Simulation summary

| Compound | Space group | System | Theory | Remark | Result |
|---|---|---|---|---|---|
| monoclinic KAuH2S2 | Pm | in the RbAuH2S2 lattice | r²SCAN | - | mean distance to the nearest neighbour 1.810 Å; mean distance from the K site to its 16 nearest neighbours 3.556 Å |
| melt-quenched amorphous AlTiZrOx (Al:Ti:Zr = 59:29:12) | - | - | r²SCAN+rVV10 | a learned potential made the glass; this method failed its lab check; its conductivities tend to be low | Allen-Feldman thermal conductivity (100 K) 0.518 W/(m K); Allen-Feldman thermal conductivity (150 K) 0.799 W/(m K); Allen-Feldman thermal conductivity (200 K) 1.02 W/(m K); Allen-Feldman thermal conductivity (250 K) 1.18 W/(m K); Allen-Feldman thermal conductivity (400 K) 1.44 W/(m K); Allen-Feldman thermal conductivity (500 K) 1.53 W/(m K) |
| tetragonal AgAlSnSe4 | I-4 | at 300 kelvin | r²SCAN+rVV10 | - | frequency below which heat is carried (50%) 24 cm-1; frequency below which heat is carried (90%) 62 cm-1 |
| hexagonal Y3BeCrS7 | P63 | - | r²SCAN | - | bulk modulus 59 GPa |
| macedonite (PTO) | - | - | a fit to the RPA's screening (on r²SCAN's bands) | - | inverse range of the screening 1.38 Å⁻¹ |
| tetragonal Zr2CrNiIr2Al2 | P-4m2 | - | r²SCAN | - | states at Fermi level with spin-orbit coupling 0.20 per eV per atom; cohesive energy with spin-orbit coupling 5.63 eV/atom |
| trigonal CsCdAsBr6 | P312 | - | r²SCAN+rVV10 | - | electrons per atom (filled shells, Cs 5p) 6.0; band centre from the valence band top (filled shells, Cs 5p) -6.89 eV; electrons per atom (filled shells, Cd 4d) 10; band centre from the valence band top (filled shells, Cd 4d) -7.16 eV; electrons per atom (filled shells, As 4s) 2.0; band centre from the valence band top (filled shells, As 4s) -9.17 eV |
| tetragonal Rb2HgO2(001) on a cubic RuS2(100) substrate | - | - | r²SCAN+rVV10 with HSE06 band edges | - | valence offset (film less substrate) 1.15 eV; conduction offset (film less substrate) 2.80 eV |
| Pt3Pd | I4/mmm | +3% biaxial strain in the (001) plane | PET-OMAD-S (machine-learned potential) | - | energy relative to the unstrained cell 11.73 meV/atom; mean in-plane stress, positive in tension 4.097 GPa |
| orthorhombic In5As3S3 | Pmm2 | - | r²SCAN+rVV10 and r²SCAN | - | electron Frohlich coupling 0.356; electron polaron binding 8.1 meV; electron polaron mass 0.11 m_e; hole Frohlich coupling 0.718; hole polaron binding 17 meV; hole polaron mass 0.39 m_e |
| orthorhombic CaMg4Cu2 | Cmmm | - | r²SCAN | - | plasma frequency 6.65 eV; rms Fermi velocity 9.06 ×10⁵ m/s; resistivity times mean free path 10.5 ×10⁻¹⁶ Ω m²; lowest plasma frequency 6.46 eV; highest plasma frequency 6.77 eV; resistivity times mean free path along best axis 9.95 ×10⁻¹⁶ Ω m² |
| monoclinic Pd4Pt3Cu2 | C2/m | - | r²SCAN | - | field gradient Vzz (Cu) 0.39 ×10²¹ V/m²; quadrupole coupling size (Cu) 2.07 MHz; highest NQR line (Cu) 1.04 MHz |